DFT results

Cd4Be3Si3O12S (P-43n) / r²SCAN / principal component of the electric field gradient at the cadmium site -4.50 ×10²¹ V/m² / Cd-site field-gradient asymmetry parameter 0.00 / principal component of the electric field gradient at the beryllium site -0.015 ×10²¹ V/m² / Be-site field-gradient asymmetry parameter 0.00 / magnitude of e²qQ/h at the Be site 0.019 MHz / highest zero-field quadrupole resonance frequency of the Be nuclei 0.010 MHz
As1 In1 O1 Sr1 (P63mc) / r²SCAN / principal component of the electric field gradient at the oxygen site 6.23 ×10²¹ V/m² / O-site field-gradient asymmetry parameter 0.00 / magnitude of e²qQ/h at the O site 3.86 MHz / highest zero-field quadrupole resonance frequency of the O nuclei 1.16 MHz
Ca1 Pd2 Sb2 (P4/nmm) / r²SCAN / principal component of the electric field gradient at the calcium site 0.61 ×10²¹ V/m² / Ca-site field-gradient asymmetry parameter 0.00 / magnitude of e²qQ/h at the Ca site 0.601 MHz / highest zero-field quadrupole resonance frequency of the Ca nuclei 0.129 MHz
Ca2Zn5Al (Cmcm) / r²SCAN / principal component of the electric field gradient at the aluminum site 1.86 ×10²¹ V/m² / Al-site field-gradient asymmetry parameter 0.21 / magnitude of e²qQ/h at the Al site 6.59 MHz / highest zero-field quadrupole resonance frequency of the Al nuclei 1.96 MHz
Au6 Cu1 Mg1 (P4/mmm) / r²SCAN / principal component of the electric field gradient at the magnesium site 0.03 ×10²¹ V/m²
BaLa2CoO5 (Immm) / r²SCAN+U / principal component of the electric field gradient at the barium site 8.01 ×10²¹ V/m² / Ba-site field-gradient asymmetry parameter 0.82 / magnitude of e²qQ/h at the Ba site 45.7 MHz / highest zero-field quadrupole resonance frequency of the Ba nuclei 25.3 MHz / principal component of the electric field gradient at the lanthanum site -10.9 ×10²¹ V/m² / La-site field-gradient asymmetry parameter 0.54
As2 Mg1 O8 Sn1 (C2/m) / r²SCAN / principal component of the electric field gradient at the magnesium site -2.96 ×10²¹ V/m² / Mg-site field-gradient asymmetry parameter 0.27 / magnitude of e²qQ/h at the Mg site 14.2 MHz / highest zero-field quadrupole resonance frequency of the Mg nuclei 4.21 MHz / principal component of the electric field gradient at the tin site -8.29 ×10²¹ V/m² / Sn-site field-gradient asymmetry parameter 0.32
Ba1 Cl6 Mg2 (P-31m) / r²SCAN+rVV10 / principal component of the electric field gradient at the barium site -3.90 ×10²¹ V/m² / Ba-site field-gradient asymmetry parameter 0.00 / magnitude of e²qQ/h at the Ba site 22.2 MHz / highest zero-field quadrupole resonance frequency of the Ba nuclei 11.1 MHz / principal component of the electric field gradient at the magnesium site 0.00 ×10²¹ V/m² / principal component of the electric field gradient at the chlorine site -4.97 ×10²¹ V/m²
NaTlTe2 (P-6m2) / r²SCAN+rVV10 / principal component of the electric field gradient at the sodium site 0.07 ×10²¹ V/m² / Na-site field-gradient asymmetry parameter 0.00 / magnitude of e²qQ/h at the Na site 0.166 MHz / highest zero-field quadrupole resonance frequency of the Na nuclei 0.083 MHz / principal component of the electric field gradient at the tellurium site 71.9 ×10²¹ V/m² / Te-site field-gradient asymmetry parameter 0.00
Ac1 Ce1 Na2 Se4 (P2/m) / r²SCAN+rVV10 / principal component of the electric field gradient at the actinium site 9.29 ×10²¹ V/m² / Ac-site field-gradient asymmetry parameter 0.42
Ca1 Cd1 Cl6 Cs2 (Fm-3m) / r²SCAN+rVV10 / principal component of the electric field gradient at the cesium site 0.00 ×10²¹ V/m² / principal component of the electric field gradient at the calcium site 0.00 ×10²¹ V/m² / principal component of the electric field gradient at the cadmium site 0.00 ×10²¹ V/m² / principal component of the electric field gradient at the chlorine site 7.66 ×10²¹ V/m² / Cl-site field-gradient asymmetry parameter 0.00 / magnitude of e²qQ/h at the Cl site 15.1 MHz
SrRuSi2 (P21/m) / r²SCAN / principal component of the electric field gradient at the strontium site -0.64 ×10²¹ V/m² / Sr-site field-gradient asymmetry parameter 0.61 / magnitude of e²qQ/h at the Sr site 4.73 MHz / highest zero-field quadrupole resonance frequency of the Sr nuclei 0.763 MHz / principal component of the electric field gradient at the ruthenium site 3.61 ×10²¹ V/m² / Ru-site field-gradient asymmetry parameter 0.37
Cs2TeBr4Cl2 (I4/mmm) / r²SCAN+rVV10 / principal component of the electric field gradient at the cesium site -0.74 ×10²¹ V/m² / Cs-site field-gradient asymmetry parameter 0.00 / magnitude of e²qQ/h at the Cs site 0.061 MHz / highest zero-field quadrupole resonance frequency of the Cs nuclei 0.013 MHz / principal component of the electric field gradient at the tellurium site 9.36 ×10²¹ V/m² / Te-site field-gradient asymmetry parameter 0.00
TiMoC2 (R3m) / r²SCAN / principal component of the electric field gradient at the titanium site -1.21 ×10²¹ V/m² / Ti-site field-gradient asymmetry parameter 0.00 / magnitude of e²qQ/h at the Ti site 7.24 MHz / highest zero-field quadrupole resonance frequency of the Ti nuclei 1.55 MHz / principal component of the electric field gradient at the molybdenum site -7.32 ×10²¹ V/m² / Mo-site field-gradient asymmetry parameter 0.00
Mg1 Se4 Zn3 (I-42m) / r²SCAN / principal component of the electric field gradient at the magnesium site 0.009 ×10²¹ V/m² / Mg-site field-gradient asymmetry parameter 0.00 / magnitude of e²qQ/h at the Mg site 0.042 MHz / highest zero-field quadrupole resonance frequency of the Mg nuclei 0.012 MHz / principal component of the electric field gradient at the selenium site -8.76 ×10²¹ V/m² / Se-site field-gradient asymmetry parameter 0.12
F6 Mg1 Na2 Pb1 (R3) / r²SCAN / principal component of the electric field gradient at the lead site 7.29 ×10²¹ V/m² / Pb-site field-gradient asymmetry parameter 0.00 / principal component of the electric field gradient at the magnesium site 0.085 ×10²¹ V/m² / Mg-site field-gradient asymmetry parameter 0.00 / magnitude of e²qQ/h at the Mg site 0.409 MHz / highest zero-field quadrupole resonance frequency of the Mg nuclei 0.123 MHz
Al1 Cu1 Hf1 (P-6m2) / r²SCAN / principal component of the electric field gradient at the copper site 3.85 ×10²¹ V/m² / Cu-site field-gradient asymmetry parameter 0.00 / magnitude of e²qQ/h at the Cu site 20.5 MHz / highest zero-field quadrupole resonance frequency of the Cu nuclei 10.2 MHz / principal component of the electric field gradient at the aluminum site 2.45 ×10²¹ V/m² / Al-site field-gradient asymmetry parameter 0.00
D023 HfAl3 / r²SCAN / principal component of the electric field gradient at the hafnium site -5.25 ×10²¹ V/m² / Hf-site field-gradient asymmetry parameter 0.00 / magnitude of e²qQ/h at the Hf site 428 MHz / highest zero-field quadrupole resonance frequency of the Hf nuclei 91.8 MHz
LaY2Cu4Ga2 (C2/m) / r²SCAN / principal component of the electric field gradient at the gallium site 2.42 ×10²¹ V/m² / Ga-site field-gradient asymmetry parameter 0.24 / magnitude of e²qQ/h at the Ga site 10.0 MHz / highest zero-field quadrupole resonance frequency of the Ga nuclei 5.06 MHz
Ir2 Pd1 Zn3 Zr3 (P-62m) / r²SCAN / principal component of the electric field gradient at the zirconium site 6.23 ×10²¹ V/m² / Zr-site field-gradient asymmetry parameter 0.33 / magnitude of e²qQ/h at the Zr site 26.5 MHz / highest zero-field quadrupole resonance frequency of the Zr nuclei 7.79 MHz / principal component of the electric field gradient at the palladium site 2.68 ×10²¹ V/m² / Pd-site field-gradient asymmetry parameter 0.00
Sc5MnIr6 (Immm) / r²SCAN / principal component of the electric field gradient at the manganese site 0.16 ×10²¹ V/m² / magnitude of e²qQ/h at the Mn site 1.30 MHz / highest zero-field quadrupole resonance frequency of the Mn nuclei 0.376 MHz
Au5 Fe1 Pd6 (Cmmm) / r²SCAN / principal component of the electric field gradient at the iron site -1.78 ×10²¹ V/m² / Fe-site field-gradient asymmetry parameter 0.85
TiNi6In (P-6m2) / r²SCAN / principal component of the electric field gradient at the titanium site -0.47 ×10²¹ V/m² / Ti-site field-gradient asymmetry parameter 0.09 / magnitude of e²qQ/h at the Ti site 2.79 MHz / highest zero-field quadrupole resonance frequency of the Ti nuclei 0.598 MHz / principal component of the electric field gradient at the indium site -0.34 ×10²¹ V/m² / In-site field-gradient asymmetry parameter 0.94
Ga3 Ir1 Sn2 Y3 (P-62m) / r²SCAN / principal component of the electric field gradient at the yttrium site 2.29 ×10²¹ V/m² / Y-site field-gradient asymmetry parameter 0.05 / principal component of the electric field gradient at the gallium site -9.76 ×10²¹ V/m² / Ga-site field-gradient asymmetry parameter 0.08 / magnitude of e²qQ/h at the Ga site 40.4 MHz / highest zero-field quadrupole resonance frequency of the Ga nuclei 20.2 MHz
K4 O12 Pa1 Pu3 (Im-3m) / r²SCAN+U / principal component of the electric field gradient at the potassium site 0.32 ×10²¹ V/m² / K-site field-gradient asymmetry parameter 0.00 / magnitude of e²qQ/h at the K site 0.461 MHz / highest zero-field quadrupole resonance frequency of the K nuclei 0.230 MHz / principal component of the electric field gradient at the protactinium site 0.00 ×10²¹ V/m²
F5 Fr3 O1 V1 (I4mm) / r²SCAN+U / principal component of the electric field gradient at the vanadium site 0.91 ×10²¹ V/m² / V-site field-gradient asymmetry parameter 0.00 / magnitude of e²qQ/h at the V site 1.14 MHz / highest zero-field quadrupole resonance frequency of the V nuclei 0.244 MHz / principal component of the electric field gradient at the oxygen site -2.50 ×10²¹ V/m² / O-site field-gradient asymmetry parameter 0.00
Bi2 Ca6 N1 S1 (Fm-3m) / r²SCAN+rVV10 / principal component of the electric field gradient at the calcium site -6.99 ×10²¹ V/m² / Ca-site field-gradient asymmetry parameter 0.00 / magnitude of e²qQ/h at the Ca site 6.90 MHz / highest zero-field quadrupole resonance frequency of the Ca nuclei 1.48 MHz / principal component of the electric field gradient at the bismuth site 0.00 ×10²¹ V/m² / principal component of the electric field gradient at the nitrogen site 0.00 ×10²¹ V/m²
Co2 Ge3 Ho3 (Cmcm) / r²SCAN / principal component of the electric field gradient at the cobalt site -5.86 ×10²¹ V/m² / Co-site field-gradient asymmetry parameter 0.86 / magnitude of e²qQ/h at the Co site 59.5 MHz / highest zero-field quadrupole resonance frequency of the Co nuclei 11.7 MHz
Ca5 Ga2 Zn1 (I4/mcm) / r²SCAN / principal component of the electric field gradient at the gallium site -5.88 ×10²¹ V/m² / magnitude of e²qQ/h at the Ga site 24.3 MHz / highest zero-field quadrupole resonance frequency of the Ga nuclei 12.3 MHz
Bi2 Ni1 Sr1 (P4/nmm) / r²SCAN+rVV10 / principal component of the electric field gradient at the strontium site -1.86 ×10²¹ V/m² / Sr-site field-gradient asymmetry parameter 0.00 / magnitude of e²qQ/h at the Sr site 13.7 MHz / highest zero-field quadrupole resonance frequency of the Sr nuclei 2.29 MHz / principal component of the electric field gradient at the nickel site 0.29 ×10²¹ V/m² / Ni-site field-gradient asymmetry parameter 0.00
Co1 Ga2 La5 (Pbam) / r²SCAN / principal component of the electric field gradient at the cobalt site 13.7 ×10²¹ V/m² / Co-site field-gradient asymmetry parameter 0.11 / magnitude of e²qQ/h at the Co site 139 MHz / highest zero-field quadrupole resonance frequency of the Co nuclei 29.8 MHz / principal component of the electric field gradient at the gallium site -2.20 ×10²¹ V/m² / Ga-site field-gradient asymmetry parameter 0.69
Ag2 Ru1 Y3 (P4/mmm) / r²SCAN / principal component of the electric field gradient at the ruthenium site 2.48 ×10²¹ V/m² / Ru-site field-gradient asymmetry parameter 0.00 / magnitude of e²qQ/h at the Ru site 27.6 MHz / highest zero-field quadrupole resonance frequency of the Ru nuclei 8.28 MHz / principal component of the electric field gradient at the silver site -1.11 ×10²¹ V/m² / Ag-site field-gradient asymmetry parameter 0.00